First-principles data

With HISS, we obtain for tetragonal TiRh2Al3 (P4/mmm, no. 123) a unit cell volume (6 atoms) of 83.69 Å³.

With r²SCAN, we obtain for Ba3SiO (Pnma) a volume of the conventional unit cell (20 atoms) of 618.9 Å³.